Task: estimate the SevenNet-l3i5 (machine-learned potential) result for HgAuAlO4 (R3m).
Answer: cell volume V (hexagonal axes) 274.0 Å³ and number of atoms in the cell 21

Task: estimate the GGA-PBEsol result for Sn2SiGe3 (P3m1, no. 156).
Answer: volume of the unit cell (12 atoms) 312.7 Å³

Q: What does MS-PBEl give for InCuSc (F-43m, no. 216)?
A: The volume of the unit cell (Z = 4) is 245.9 Å³.

Task: estimate the PBE+U result for TiSiO4 (R3m, no. 160).
Answer: volume of the unit cell (hexagonal axes, 72 atoms) 1505 Å³ and volume per atom 20.90 Å³

Task: estimate the PW91 result for BaSb2O6 (P-31m, no. 162).
Answer: unit cell volume (9 atoms) 150.5 Å³

Q: What does GGA-PBE give for calcite-type ScBO3?
A: The unit cell volume (hexagonal axes, Z = 6) is 307.4 Å³ and the volume per atom is 10.25 Å³.

Task: estimate the r²SCAN result for VLaO4 (Pbcn, no. 60).
Answer: unit cell volume 333.8 Å³ and number of formula units Z 4

Task: estimate the r2SCANh result for gamma-WSr3O6.
Answer: cell volume (Z = 12) 1709 Å³

Task: estimate the rMS-RPBEl result for CoHf2 (I4/mcm, no. 140).
Answer: unit cell volume (12 atoms) 211.2 Å³

Q: What does r²SCAN give for AlPt3Ni12 (P4/mmm, no. 123)?
A: The volume of the conventional unit cell (Z = 1) is 186.6 Å³.

Q: What does GGA-PBEsol give for AgSeO4 (P-1, no. 2)?
A: The conventional cell volume is 188.0 Å³ and the number of formula units Z is 2.

Q: What does r²SCAN give for Sc2BeSiN4 (P2_1, no. 4)?
A: The volume of the unit cell (Z = 2) is 170.4 Å³.

Task: estimate the PET-OMat-S (machine-learned potential) result for ZrBaS3 (P6_3/mmc, no. 194).
Answer: cell volume (Z = 2) 259.8 Å³ and volume per atom 25.98 Å³

Q: What does GGA-PBEsol give for Co2TiGe (I4/mmm, no. 139)?
A: The volume of the conventional unit cell (8 atoms) is 95.82 Å³ and the volume per atom is 11.98 Å³.

Q: What does GGA-PBEsol give for Pd7Pt3 (Amm2, no. 38)?
A: The volume of the unit cell is 292.9 Å³ and the number of formula units Z is 2.

Q: What does GGA-PBE give for CaBrCl (P2_1/c, no. 14)?
A: The cell volume is 431.3 Å³ and the number of atoms in the cell is 12.

Task: estimate the r²SCAN result for D023 Ag3Mg (I4/mmm, no. 139).
Answer: unit cell volume (16 atoms) 278.7 Å³ and volume per atom 17.42 Å³

Q: What does GGA-PBEsol give for PdNi3 (Cmmm)?
A: The conventional cell volume (8 atoms) is 92.60 Å³.

Q: What does r2SCAN+rVV10 give for cubic perovskite CsYbF3 (Pm-3m)?
A: The unit-cell volume is 94.90 Å³ and the number of atoms in the cell is 5.

Q: What does r²SCAN give for NiAgGa4 (P4/mmm)?
A: The volume of the conventional unit cell (Z = 1) is 100.7 Å³ and the volume per atom is 16.79 Å³.

Task: estimate the SevenNet-0 (machine-learned potential) result for Sc3O (P6_3/mcm, no. 193).
Answer: conventional cell volume 141.3 Å³, number of atoms in the cell 8 and volume per atom 17.66 Å³

Q: What does CHGNet 0.3.0 (machine-learned potential) give for YI3O9 (P2_1/c, no. 14)?
A: The unit cell volume (Z = 4) is 837.3 Å³.

Q: What does r²SCAN give for Ga3IrRh3Mn (Fd-3m, no. 227)?
A: The volume of the unit cell (Z = 16) is 1750 Å³.

Task: estimate the r²SCAN result for CrAsSe (Pca21).
Answer: unit cell volume 229.7 Å³, number of atoms in the cell 12 and volume per atom 19.14 Å³